Simulation summary

alpha-SnO (space group P4/nmm), Ga on Sn's site next to Na on Sn's site
functional: HSE06
total magnetic moment in charge state 0: 0 μB
total magnetic moment in charge state -2: 0 μB

MoCr₂MnAl₂ (space group P4mm), (101) slab, terminated by 0.5 Mn (out of CrMn) over MoCr
functional: r2SCAN
work function: 3.87 eV

Pb₆CdTe₇ (space group R3̄)
functional: r2SCAN+rVV10
mass density: 8.03 g/cm³
energy relative to the most stable decomposition products: 24 meV per atom
atomisation energy per atom: 3.15 eV per atom

elemental ruthenium (space group R3̄m)
functional: r2SCAN
lattice constant a: 2.699 Å
c lattice constant: 19.30 Å
mass density: 12.40 g/cm³
average distance from each atom to its closest neighbor: 2.625 Å
shortest interatomic distance d_min: 2.599 Å
lab value: Ru (hcp, P63/mmc): density = 12.2 g/cm³ (293 K)

Sc₃Al₃C₂O₅ (space group P6₃/mmc)
functional: r2SCAN
bandgap pressure coefficient α_P: -1.9 meV/GPa
computed bandgap volume deformation potential α_V: 0.36 eV
computed direct band gap deformation potential ∂E_g,dir/∂ln V: -1.73 eV
bulk modulus under hydrostatic loading: 195 GPa

MgIn₄Sn (space group C2/c)
functional: r2SCAN
Im ε_inter at ħω = 0.5 eV: 223
Im ε_inter at ħω = 0.75 eV: 122
Im ε_inter at ħω = 1 eV: 78
Im ε_inter at ħω = 1.25 eV: 56
Im ε_inter at ħω = 1.5 eV: 41
Im ε_inter at ħω = 2 eV: 19

C14 TiCr₂ (space group P6₃/mmc)
functional: revTPSS
C33: 320 GPa
C44: 62.4 GPa
C66: 96.1 GPa

strontium dioxide (space group Cmcm), +2.25% uniaxial strain along [001], other dimensions held
functional: r2SCAN+D3(BJ)
total (electronic + ionic) dielectric constant: 6.9

TaCo₂B₃ (space group Pnma)
functional: r2SCAN
plasma frequency: 2.40 eV
RMS Fermi velocity: 2.35 ×10⁵ m/s
product of electrical resistivity ρ and carrier mean free path λ: 22.0 ×10⁻¹⁶ Ω m²
plasma frequency along the direction where it is lowest: 2.32 eV
maximum plasma frequency: 2.45 eV
resistivity × MFP along the best axis: 21.5 ×10⁻¹⁶ Ω m²

TiSTe (space group P-3m1)
functional: r2SCAN+rVV10
lattice constant a: 3.561 Å
c lattice constant: 12.50 Å
mass density: 5.020 g/cm³
average distance from each atom to its closest neighbor: 2.598 Å
shortest center-to-vertex distance in the S coordination polyhedron: 2.461 Å
largest S–ligand distance in the first coordination shell: 2.461 Å

PdAsSe₄ (space group P2/m)
functional: r2SCAN+rVV10
bulk modulus: 42 GPa

CoNi₂Pt₈ (space group C2/m)
functional: r2SCAN
magnetic moment on the cobalt atom: 2.28 μB
magnetic moment on the nickel atom: 1.05 μB

Cr₂AlSi₃ (space group P4mm)
functional: r2SCAN
bare Drude plasma energy: 2.72 eV
minimum principal-axis bare plasma energy ħω_p,min: 2.10 eV
lowest volume plasmon energy E_p: 21.14 eV
solar absorptance of an opaque sample: 56 %
daylight transmission at 10 nm thickness: 25 %
width of the hyperbolic region: 0.00 eV

chalcopyrite magnesium silicon diphosphide (space group I4̄2d)
functional: r2SCAN0
ΔE_f: -0.55 eV per atom

Cd₂GeSiN₄ (space group I4̄)
functional: PET-OMAD-S (machine-learned potential)
bulk modulus: 167 GPa

KOs2O6 (space group P-1)
functional: r2SCAN
elastic constant C24: 18.6 GPa
elastic constant C25: -17.8 GPa
elastic constant C26: 34.8 GPa
elastic constant C34: 1.5 GPa
elastic constant C35: -30.5 GPa
elastic constant C36: 22.7 GPa